Simulation summary

Task: estimate the PET-OMat-S (machine-learned potential) result for Zr₂AgC (P6₃/mmc).
Answer: unit cell volume (Z = 2) 139.5 Å³

Task: estimate the r²SCAN+rVV10 result for TiGeTe (P4/nmm).
Answer: unit cell volume 124.5 Å³, number of atoms in the cell 6 and volume per atom 20.75 Å³

Q: What does SevenNet-0 (machine-learned potential) give for SiSn (Imm2)?
A: The unit cell volume is 327.4 Å³, the number of formula units Z is 6 and the volume per atom is 27.28 Å³.

Task: estimate the HSE12s result for VAl₂ (Cmmm).
Answer: unit cell volume 171.2 Å³ and number of atoms in the cell 12

Q: What does r²SCAN+rVV10 give for Sc₃RuBr₄ (I4/m)?
A: The unit cell volume (Z = 8) is 1816 Å³.

Task: estimate the DFT-PBEsol result for LiBiCl₆ (R3̄).
Answer: unit cell volume (hexagonal axes, Z = 3) 589.0 Å³

Task: estimate the MACE-MPA-0 (machine-learned potential) result for InNa₃O₂ (Pmmm).
Answer: unit cell volume 106.8 Å³ and number of atoms in the cell 6

Task: estimate the DFT-HSE06 result for CaMgNbN₃ (C2).
Answer: unit cell volume (Z = 4) 333.3 Å³

Q: What does DFT-r2SCAN give for Cu3FeSe4 (P-43m)?
A: The unit cell volume is 168.9 Å³, the number of formula units Z is 1 and the volume per atom is 21.11 Å³.

Q: What does DFT-r2SCAN give for BiCuO₂ (P6₃/mmc)?
A: The unit cell volume (8 atoms) is 137.6 Å³ and the volume per atom is 17.20 Å³.

Q: What does DFT-r2SCAN give for ordered TaW₀.₅Mo₀.₅ (Fm3̄m)?
A: The unit cell volume is 267.5 Å³ and the number of atoms in the cell is 16.

Task: estimate the EAM (force field) result for W3Mo2 (Fmmm).
Answer: unit cell volume 316.9 Å³, number of formula units Z 4 and volume per atom 15.84 Å³